Crystal & Space group & Case & Functional & Remark & Result \\
\hline
Pm-3m KTaO3(110) on Fm-3m CaS(100), fit 2 & - & - & r2SCAN+rVV10 & - & work of separation 0.815 J m-2; shortest interatomic distance across the interface 2.19 angstrom; interface dipole barrier 0.0783 eV \\
KMnCO$_3$F & P-6c2 & neutral potassium monovacancy ($\mathrm{V_{K}}$), 42-atom supercell, referenced to the pure elements & r2SCAN+rVV10 & not the ground state & E$_{form}$ 3.53 eV \\
Mn$_2$Fe$_3$Ga$_3$ & Pmmm & - & r2SCAN+DMFT at 600 K with a fixed double counting & - & proportion of states on the magnetic ions at the poorer edge of the DMFT band gap, defined as 0 if the gap is absent or set by a broad band 0.00 % \\
MnP-type PtGe & - & (100)-plane biaxial strain: +0.75% & SevenNet-0 (machine-learned potential) & without LO-TO splitting & highest Γ-point phonon frequency 194 cm-1 \\
CsAuUTe$_3$ & Cmcm & - & r2SCAN+rVV10 & - & distance to the convex hull 0.0 meV/atom; cohesive energy 3.98 eV atom⁻¹; density ρ 7.49 g/cm^3 \\
AlN (10-10) (P6$_3$mc) contacted by Nb$_4$N$_5$ (001) (I4/m) & - & - & r2SCAN+rVV10 with HSE06 band edges & this method failed a lab check: a barrier's change between two metals on one substrate & E$_c$ − E$_F$ at the interface 2.58 eV; E$_F$ − E$_v$ at the interface 3.06 eV \\
TaAuNi2 & I4/mmm & - & PBEsol & - & C$_{13}$ 210.4 GPa; C$_{33}$ 258.1 GPa; C$_{44}$ 124.0 GPa; isotropic Poisson ratio (VRH) 0.366; longitudinal sound speed in the polycrystalline material 4.624 km s⁻¹; aggregate shear-wave velocity V$_S$ 2.126 km s⁻¹ \\
V$_2$MoB$_4$ & Immm & - & r²SCAN & - & absorption cross section per unit volume of a small sphere in water from 400 to 700 nm 14 μm²/μm³; absorption cross section per unit volume of a small sphere in water from 700 to 1350 nm 4.9 μm²/μm³ \\